r2SCAN run on GaMgCe (#189) finished: field gradient Vzz (Mg) = -0.44 ×10²¹ V/m², field gradient's asymmetry (Mg) = 0.39, quadrupole coupling size (Mg) = 2.12 MHz, highest NQR line (Mg) = 0.618 MHz
r2SCAN run on SnZnPd6Ba2 (#12) finished: field gradient Vzz (Ba) = 1.56 ×10²¹ V/m², field gradient's asymmetry (Ba) = 0.08, quadrupole coupling size (Ba) = 8.90 MHz, highest NQR line (Ba) = 4.45 MHz, field gradient Vzz (Zn) = -9.80 ×10²¹ V/m², field gradient's asymmetry (Zn) = 0.18
r2SCAN+rVV10 run on RbPbBeBr5 (C2/c) finished: field gradient Vzz (Rb) = -4.27 ×10²¹ V/m², field gradient's asymmetry (Rb) = 0.93, quadrupole coupling size (Rb) = 13.8 MHz, highest NQR line (Rb) = 7.82 MHz, field gradient Vzz (Pb) = -24.2 ×10²¹ V/m², field gradient's asymmetry (Pb) = 0.32
r2SCAN run on Ga2In2Au (#127) finished: field gradient Vzz (In) = 6.92 ×10²¹ V/m², field gradient's asymmetry (In) = 0.31, quadrupole coupling size (In) = 129 MHz, highest NQR line (In) = 21.3 MHz, field gradient Vzz (Ga) = 7.33 ×10²¹ V/m², field gradient's asymmetry (Ga) = 0.23
r2SCAN+rVV10 run on NbCs3Po4 (#217) finished: field gradient Vzz (Cs) = -9.30 ×10²¹ V/m², field gradient's asymmetry (Cs) = 0.00, quadrupole coupling size (Cs) = 0.771 MHz, highest NQR line (Cs) = 0.165 MHz, field gradient Vzz (Nb) = 0.00 ×10²¹ V/m², field gradient Vzz (Po) = 9.35 ×10²¹ V/m²
r2SCAN+rVV10 run on Bi2Sr2Ba2S (#139) finished: field gradient Vzz (Ba) = -9.26 ×10²¹ V/m², field gradient's asymmetry (Ba) = 0.00, quadrupole coupling size (Ba) = 52.9 MHz, highest NQR line (Ba) = 26.4 MHz, field gradient Vzz (Sr) = -11.4 ×10²¹ V/m², field gradient's asymmetry (Sr) = 0.14
r2SCAN+rVV10 run on Bi3Te2Se2 (#12) finished: field gradient Vzz (Te) = -14.9 ×10²¹ V/m², field gradient's asymmetry (Te) = 0.60, field gradient Vzz (Se) = 7.75 ×10²¹ V/m², field gradient's asymmetry (Se) = 0.05
r2SCAN run on GaZr4AsN2 (#187) finished: field gradient Vzz (Ga) = -16.6 ×10²¹ V/m², field gradient's asymmetry (Ga) = 0.00, quadrupole coupling size (Ga) = 68.8 MHz, highest NQR line (Ga) = 34.4 MHz, field gradient Vzz (As) = -1.05 ×10²¹ V/m², field gradient's asymmetry (As) = 0.00